Formula; Symmetry; Functional; Hydrostatic bulk modulus [GPa]
InZrF5; P21/c, no. 14; r2SCAN; 29.0
Sr3AsN; Imma, no. 74; r²SCAN+rVV10; 53.0
Li2CoMn3O8; R-3m, no. 166; r²SCAN+U; 122
defect chalcopyrite CdAl2Te4; -; r²SCAN+rVV10; 33.1